We ran r²SCAN+D4 on As8 Cl2 S9 (space group #1) and found that its total magnetic moment per formula unit is 0.00 μB.
We ran r2SCAN on As3 Be2 Sb1 Si2 (space group #51) and found that its total magnetic moment per formula unit is 0.00 μB.
We ran r2SCAN on orthorhombic La2CoO4 and found that its total magnetic moment per formula unit is 0.00 μB.
We ran PBEsol on Mn4Co8Zn3In (space group Pm-3m) (remark: another spin order may be lower) and found that its total magnetic moment per formula unit is 14.26 μB.